Simulation summary

Fe (elemental iron) (R-3m, no. 166), (0001) facet, 3.9-Å-thick slab
functional: PBEsol+DMFT
Sommerfeld parameter γ: 7.904 mJ/(mol K²)

glassy Al2O3–HfO2–La2O3 (53.5 mol% Al2O3, 42.5 mol% HfO2, 3.9 mol% La2O3)
functional: r2SCAN+rVV10
remark: a learned potential made the glass
vibrational contribution to the entropy at 300 K: 1.92 k_B per atom
zero-point vibrational energy: 81.7 meV per atom

LaCuO3 (Pnma)
functional: r2SCAN+U, harmonic, at constant volume
phonon heat capacity at 298 K in the harmonic approximation (r2SCAN+U): 101.0 J/(mol K)

Cu3Te2 (P-421m, no. 113)
functional: r2SCAN
E_hull: 12 meV per atom
E_coh: 3.32 eV/atom
density of states at the Fermi energy: 0.78 per eV per atom
bare electronic specific heat coefficient γ: 9.20 mJ/(mol K²)
density ρ: 7.25 g/cc
heat of formation with spin-orbit effects included: -0.068 eV/atom